At the r²SCAN level, orthorhombic Ti3Pd4Al (Pmma) shows a magnetic moment per formula unit of 0.00 μB. At the r²SCAN level, tetragonal RuAuBe2 (P4/mmm) shows a magnetic moment per formula unit of 0.00 μB. According to rev-vdW-DF2, Zn8AuSb16F63 (Cm) has a magnetic moment per formula unit of 0.00 μB. According to r2SCAN+rVV10, tetragonal Hg4CdSe4S (I-4m2) has a magnetic moment per formula unit of 0.00 μB. According to r²SCAN, orthorhombic Eu3YV4O16 (C222) has a magnetic moment per formula unit of 18.0 μB. According to r²SCAN, monoclinic CrBiS2 (C2/m) has a magnetic moment per formula unit of 0.00 μB. According to PBEsol, tetragonal Co2PdNi4 (I4mm) (remark: another spin order may be lower) has a magnetic moment per formula unit of 6.27 μB. At the r2SCAN+U level, Ni2HfO4 (P41) shows a magnetic moment per formula unit of 0.00 μB. At the r²SCAN level, orthorhombic GdPdIn (Pnma) (remark: the magnetic order is undecided) shows a magnetic moment per formula unit of 0.00 μB. At the PBEsol level, cubic perovskite KUO3 (remark: other calculations of this phase find no net moment) shows a magnetic moment per formula unit of 1.0 μB. According to PBE, tetragonal WGa2Ge (P4_2/mnm) has a magnetic moment per formula unit of 0.00 μB. According to r²SCAN, tetragonal Li3Sc2CuGa2 (I-42d) has a magnetic moment per formula unit of 0.00 μB. At the r²SCAN level, rhombohedral SrHg3Ti4O12 (R-3) shows a magnetic moment per formula unit of 0.00 μB. According to r2SCAN+rVV10, rhombohedral Ba2Ni2Ir (R-3m) (remark: the magnetic order is undecided) has a magnetic moment per formula unit of 0.78 μB. At the r²SCAN level, orthorhombic CeYPdSe3 (Cmcm) shows a magnetic moment per formula unit of 0.00 μB. According to r²SCAN, tetragonal Sc2Co4GaGe3 (P-4m2) has a magnetic moment per formula unit of 0.00 μB. According to r²SCAN, Fe2SeI4 (C2) has a magnetic moment per formula unit of 0.00 μB. At the LDA level, hexagonal ZrFe6Ge6 (P6/mmm) (remark: other calculations of this phase find no net moment) shows a magnetic moment per formula unit of 8.44 μB. At the r²SCAN level, rhombohedral KInO2 (R-3m) shows a magnetic moment per formula unit of 0.00 μB. According to r²SCAN, tetragonal BaPt50 (I4/m) (remark: the magnetic order is undecided) has a magnetic moment per formula unit of 12.31 μB. At the r²SCAN level, triclinic Cu3GeO5 (P-1) shows a magnetic moment per formula unit of 1.00 μB. According to r²SCAN, monoclinic NaTi2Ta2N5 (C2/m) has a magnetic moment per formula unit of 0.00 μB. At the r²SCAN level, monoclinic CuSO3F (C2/m) shows a magnetic moment per formula unit of 0.00 μB. At the r2SCAN+rVV10 level, cubic RbK3Br4 (Pm-3m) shows a magnetic moment per formula unit of 0.00 μB.